First-principles data

* Ag2MnSnBr6 (R-3): r2SCAN+U+rVV10 conduction-band density-of-states effective mass 3.7 m_e, N_C (300 K) 1.8e+20 cm^-3, separation between the lowest conduction band and the next one of the same spin 0.08 eV, hole mass 2.4 m_e, hole DOS mass m_dh 4.3 m_e, N_v at room temperature 2.3e+20 cm^-3